rhombohedral GaAlO3 in R32 | DFT-r2SCAN | unit cell volume (hexagonal axes): 272.0 Å³ | number of atoms in the cell: 30
tetragonal TiRu3 in I4/mmm | TM | unit cell volume (Z = 2): 112.3 Å³ | volume per atom: 14.04 Å³
RbZn4P2As in P4/mmm | DFT-r2SCAN | unit cell volume (Z = 1): 170.4 Å³
CoZr3S6 in Cm | DFT-r2SCAN | unit cell volume (20 atoms): 411.0 Å³
monoclinic RbICl2 in P21/c | r²SCAN+rVV10 | unit cell volume: 271.0 Å³ | number of atoms in the cell: 8
orthorhombic HfV2Mo3Si3 in Amm2 | DFT-r2SCAN | unit cell volume: 266.8 Å³ | number of atoms in the cell: 18 | volume per atom: 14.82 Å³
rhombohedral SbAlP2 in R3m | MS2 | unit cell volume (hexagonal axes): 317.0 Å³ | number of atoms in the cell: 12 | volume per atom: 26.41 Å³
monoclinic MgPdZn6 in C2/m | DFT-r2SCAN | unit cell volume (16 atoms): 244.0 Å³
KMg3ZnAsO3 in Amm2 | DFT-PBE | unit cell volume (Z = 2): 319.9 Å³
Zr3Ru2Sn3 in P-62m | DFT-PBEsol | unit cell volume (8 atoms): 156.9 Å³
tetragonal URuGa5 in P4/mmm | DFT-PBEsol | unit cell volume: 122.7 Å³ | number of formula units Z: 1 | volume per atom: 17.53 Å³
rhombohedral PbSnSe2 in R-3m | DFT-PBE | unit cell volume (hexagonal axes, Z = 3): 345.5 Å³ | volume per atom: 28.79 Å³
tetragonal SrB2S4 in I422 | r²SCAN+rVV10 | unit cell volume: 269.2 Å³ | number of atoms in the cell: 14
cubic HfSi in Fm-3m | DFT-r2SCAN | unit cell volume: 152.6 Å³ | number of atoms in the cell: 8 | volume per atom: 19.08 Å³
orthorhombic Cu3PSe2S2 in Pmn21 | DFT-HSE06 | unit cell volume (Z = 2): 306.1 Å³
hexagonal Al4SbPS3 in P-6m2 | r²SCAN+D4 | unit cell volume (Z = 1): 184.1 Å³
CoGaB in P2/c | DFT-r2SCAN | unit cell volume: 796.3 Å³ | number of atoms in the cell: 72
rhombohedral Sc2O3 in R-3c | rigid-ion Morse (force field) | unit cell volume (hexagonal axes, Z = 6): 352.3 Å³ | volume per atom: 11.74 Å³
rhombohedral BiTiO3 in R-3c | PET-OMat-S (machine-learned potential) | unit cell volume (hexagonal axes, 30 atoms): 370.2 Å³ | volume per atom: 12.34 Å³
orthorhombic TiCoNiCu in Pmmm | EAM (force field) (remark: doubtful: it relaxed to a cell whose proportions differ from the given one's by over 8%) | unit cell volume: 50.50 Å³ | number of atoms in the cell: 4
cubic Ba2TlTaO6 in Fm-3m | DFT-r2SCAN | unit cell volume: 599.3 Å³ | number of atoms in the cell: 40
tetragonal Fe4Pt5Ni4 in I4/m | DFT-r2SCAN | unit cell volume (Z = 2): 341.8 Å³
NiAs-type SnCu | SevenNet-0 (machine-learned potential) | unit cell volume: 77.47 Å³ | number of formula units Z: 2
Ba2YbAg5S6 in C2/m | DFT-r2SCAN | unit cell volume: 648.2 Å³ | number of atoms in the cell: 28
monoclinic Cs3LaPm2S6 in C2/m | r²SCAN+rVV10 | unit cell volume: 744.2 Å³ | number of formula units Z: 2
hexagonal La2H5 in P63/mmc | r²SCAN+rVV10 | unit cell volume (14 atoms): 188.3 Å³
VRhGa2 in Fm-3m | DFT-r2SCAN | unit cell volume (16 atoms): 224.5 Å³
tetragonal Sc3Mg2Cu in P4/mmm | DFT-r2SCAN | unit cell volume (6 atoms): 128.2 Å³
AuSn in P4/mmm | PET-MAD-S 1.6 (machine-learned potential) (remark: doubtful) | unit cell volume: 43.18 Å³ | number of atoms in the cell: 2
Ga5P4As in Imm2 | DFT-PBEsol | unit cell volume: 411.3 Å³ | number of atoms in the cell: 20
L12 FeNi3 in Pm-3m | EAM (force field) | unit cell volume: 44.40 Å³ | number of formula units Z: 1 | volume per atom: 11.10 Å³
rhombohedral Co4Ga3Ge in R3 | DFT-r2SCAN | unit cell volume (hexagonal axes): 292.1 Å³ | number of formula units Z: 3 | volume per atom: 12.17 Å³